Calculated properties

With r²SCAN+rVV10, we obtain for orthorhombic Se₄SnTa₂ (Imm2, no. 44) a calculated band-gap energy of 0.00 eV.